Simulation summary

TiTaGe2 [P4/mmm, no. 123]; DFT (PBEsol); lowest optical phonon at the zone centre (negative if imaginary) 52.94 cm⁻¹
tetragonal titanium hydride, [001]–[110] shear strain: +1.12%; PET-OMAD-S (machine-learned potential); lowest optical phonon at the zone centre (negative if imaginary) 1152 cm⁻¹